Within r²SCAN+rVV10 with HSE06 band edges, MoN(10-10) [P6_3mc]/Cu2ZnGeSe4(001) [I-42m] (remark: this method failed a lab check: a barrier's change between two metals on one substrate) is found to have an electron barrier of 0.19 eV and a hole barrier of 0.61 eV. In the lab, BaNb2O6 (orthorhombic) shows a density of 5.44 g/cm³ (298 K). Within DFT (r2SCAN), BaNb2O6 (#55) is found to have an energy above hull of 0.0 meV/atom, a cohesive energy of 6.67 eV/atom and a density of 5.57 g/cm³.